Computed values

r2SCAN run on Ti2PdAu (P4/mmm) finished: ΔE_hull = 45 meV/atom, energy of cohesion = 4.71 eV atom⁻¹, electronic DOS g(EF) = 0.78 per eV per atom, unrenormalized Sommerfeld coefficient γ0 = 7.40 mJ/(mol K²), mass density = 10.31 g cm⁻³, formation energy per atom including spin-orbit coupling = -0.517 eV atom⁻¹
r2SCAN run on Sr2AgSi3 (Fddd) finished: ΔE_hull = 0.0 meV/atom, energy of cohesion = 3.94 eV atom⁻¹, electronic DOS g(EF) = 0.18 per eV per atom, unrenormalized Sommerfeld coefficient γ0 = 2.58 mJ/(mol K²), mass density = 4.25 g cm⁻³
r2SCAN run on Hf4Ni3Pt (Pmm2) finished: ΔE_hull = 17 meV/atom, energy of cohesion = 6.30 eV atom⁻¹, electronic DOS g(EF) = 0.55 per eV per atom, unrenormalized Sommerfeld coefficient γ0 = 10.32 mJ/(mol K²), mass density = 13.46 g cm⁻³, formation energy per atom including spin-orbit coupling = -0.671 eV atom⁻¹
r2SCAN run on YCoBN (P4/nmm) finished: ΔE_hull = 0.0 meV/atom, energy of cohesion = 6.11 eV atom⁻¹, electronic DOS g(EF) = 0.23 per eV per atom, unrenormalized Sommerfeld coefficient γ0 = 2.12 mJ/(mol K²), mass density = 6.40 g cm⁻³
r2SCAN run on Sc5Hf3 (Pmm2) finished: ΔE_hull = 19 meV/atom, energy of cohesion = 4.89 eV atom⁻¹, electronic DOS g(EF) = 0.89 per eV per atom, unrenormalized Sommerfeld coefficient γ0 = 16.72 mJ/(mol K²), mass density = 6.66 g cm⁻³, formation energy per atom including spin-orbit coupling = 0.015 eV atom⁻¹
r2SCAN run on Cs2PbF5 (Immm) finished: ΔE_hull = 71 meV/atom, energy of cohesion = 3.70 eV atom⁻¹, electronic DOS g(EF) = 0.14 per eV per atom, unrenormalized Sommerfeld coefficient γ0 = 2.64 mJ/(mol K²), mass density = 4.82 g cm⁻³, formation energy per atom including spin-orbit coupling = -2.585 eV atom⁻¹
r2SCAN+U run on BiCrO4 (Fddd) finished: ΔE_hull = 69 meV/atom, electronic DOS g(EF) = 0.10 per eV per atom, unrenormalized Sommerfeld coefficient γ0 = 1.44 mJ/(mol K²), mass density = 6.37 g cm⁻³, formation energy per atom including spin-orbit coupling = -1.537 eV atom⁻¹
r2SCAN run on BaCu2Al3 (Cmcm) finished: ΔE_hull = 0.0 meV/atom, energy of cohesion = 3.77 eV atom⁻¹, electronic DOS g(EF) = 0.21 per eV per atom, unrenormalized Sommerfeld coefficient γ0 = 3.00 mJ/(mol K²), mass density = 5.02 g cm⁻³